First-principles data

Crystal & System & Functional & Formation energy of the unrelaxed defect [eV] & Variation of the total magnetic moment [μ_B] \\
\hline
infinite-layer LaNiO2 & neutral v_O, O-rich limit & r²SCAN+U & 5.61 & 0.0 \\